Sr6Ag5Au [#65] by r2SCAN meta-GGA -> ε_2 at 3 eV excluding the intraband (Drude) term 5.6, ε_2 at 5 eV excluding the intraband (Drude) term 4.0
CaCoGe3 [#65] by r2SCAN meta-GGA -> Co quadrupolar coupling magnitude 40.3 MHz, highest nuclear quadrupole resonance frequency of cobalt 8.35 MHz
Sr2AsCl [R-3m] by r2SCAN meta-GGA -> calculated VBM–CBM gap 1.69 eV
Ag2B2Se3S [C2], holes by r2SCAN with spin–orbit coupling -> peak τ-scaled power factor σS²/τ at 300 K 27 ×10¹⁰ W/(m K² s), peak τ-scaled power factor σS²/τ at 600 K 64 ×10¹⁰ W/(m K² s), peak τ-scaled power factor σS²/τ at 900 K 87 ×10¹⁰ W/(m K² s)
NbC [#194] by r2SCAN meta-GGA -> reflectivity for light of wavelength 450 nm 42 %, reflectivity for light of wavelength 550 nm 45 %, reflectivity for light of wavelength 633 nm 55 %, reflectivity for light of wavelength 650 nm 57 %
Ba4Mn3AmO12 [#166] by HSE06 hybrid DFT -> size of the largest magnetic moment inside any americium atomic sphere 4.49 μB, size of the largest magnetic moment inside any manganese atomic sphere 2.60 μB
Mg3La4Ag [#123] by r2SCAN meta-GGA -> volume per atom 30.4 Å^3/atom
MnScInF6 [#149] by r2SCAN+U -> Mn 3d orbital occupancy per atom 5.1, mean energy of the filled manganese 3d states measured from the valence band edge -2.07 eV, Sc 3d orbital occupancy per atom 1.0, mean energy of the filled scandium 3d states measured from the valence band edge -5.14 eV, In 5s orbital occupancy per atom 1.9, mean energy of the filled indium 5s states measured from the valence band edge -1.14 eV